Computed values

Formula & Symmetry & Functional & High-to-low edge ratio of the lowest-lying vibrational band gap at the r2SCAN level (1 if no gap opens) & DFT-r2SCAN zero point energy [meV per atom] & Vibrational entropy S$_{vib}$ at 298 K (r2SCAN) [J/(mol K)] \\
\hline
CaMg2Ag & Cmcm & r2SCAN, harmonic & 1 & 27.5 & 144.4 \\